Calculations on NiPtO4 (Cmmm) (at 600 K) with r²SCAN+U yield a 50% quantile of the κL-weighted phonon frequency distribution of 110 cm⁻¹ and a 90% quantile of the κL-weighted phonon frequency distribution of 220 cm⁻¹.
Calculations on BaAlH5 (Pna21) (at 300 K) with r2SCAN yield a 50% quantile of the κL-weighted phonon frequency distribution of 47 cm⁻¹ and a 90% quantile of the κL-weighted phonon frequency distribution of 173 cm⁻¹.
With r²SCAN+U, we obtain for Sc2Ni2O7 (Fd-3m, No. 227) (at T = 600 K) a 50% quantile of the κL-weighted phonon frequency distribution of 87 cm⁻¹ and a 90% quantile of the κL-weighted phonon frequency distribution of 340 cm⁻¹.
With r2SCAN, we obtain for CuMo2SbO8 (C2/c) (at 300 K) a 50% quantile of the κL-weighted phonon frequency distribution of 65 cm⁻¹ and a 90% quantile of the κL-weighted phonon frequency distribution of 416 cm⁻¹.
With r²SCAN+rVV10, we obtain for barium trisulfide (P-421m, No. 113) (at T = 300 K) a 50% quantile of the κL-weighted phonon frequency distribution of 37 cm⁻¹ and a 90% quantile of the κL-weighted phonon frequency distribution of 85 cm⁻¹.
With r2SCAN, we obtain for Ca6PtO8 (Fm-3m) (at 600 K) a 50% quantile of the κL-weighted phonon frequency distribution of 72 cm⁻¹ and a 90% quantile of the κL-weighted phonon frequency distribution of 248 cm⁻¹.
Calculations on Al2SrSb2 (R-3m, No. 166) (at T = 600 K) with r²SCAN+rVV10 yield a 50% quantile of the κL-weighted phonon frequency distribution of 63 cm⁻¹ and a 90% quantile of the κL-weighted phonon frequency distribution of 103 cm⁻¹.
Calculations on LaFe2SnO6 (P1) (at 600 K) with r²SCAN+U yield a 50% quantile of the κL-weighted phonon frequency distribution of 48 cm⁻¹ and a 90% quantile of the κL-weighted phonon frequency distribution of 175 cm⁻¹.
Calculations on LTB (I41cd, No. 110) (at T = 300 K) with r2SCAN yield a 50% quantile of the κL-weighted phonon frequency distribution of 63 cm⁻¹ and a 90% quantile of the κL-weighted phonon frequency distribution of 313 cm⁻¹.
Calculations on rhodonite (manganese metasilicate) (at T = 600 K) with r²SCAN+U yield a 50% quantile of the κL-weighted phonon frequency distribution of 58 cm⁻¹ and a 90% quantile of the κL-weighted phonon frequency distribution of 478 cm⁻¹.
Calculations on Sr7SnB6O18 (R-3, No. 148) (at T = 300 K) with r2SCAN yield a 50% quantile of the κL-weighted phonon frequency distribution of 43 cm⁻¹ and a 90% quantile of the κL-weighted phonon frequency distribution of 174 cm⁻¹.
Calculations on nickel thiophosphate (C2/m, No. 12) (at T = 300 K) with r²SCAN+rVV10 yield a 50% quantile of the κL-weighted phonon frequency distribution of 59 cm⁻¹ and a 90% quantile of the κL-weighted phonon frequency distribution of 122 cm⁻¹.